DFT results

| Compound | Functional | Remark | Formation energy [eV/atom] |
|---|---|---|---|
| amorphous La0.56Si0.44O1.047N0.449 | r2SCAN meta-GGA | a learned potential made the glass | -2.799 |
| melt-quenched amorphous Si-Al-O-N (cation ratio Si:Al = 79:21, N/(N+O) = 0.14) | r2SCAN meta-GGA | a learned potential made the glass | -2.624 |
| amorphous Si64La36 oxide | r2SCAN meta-GGA | a learned potential made the glass | -3.211 |
| amorphous (Al2O3)0.211(MgO)0.382(SiO2)0.303(Sc2O3)0.105 | r2SCAN meta-GGA | a learned potential made the glass | -3.112 |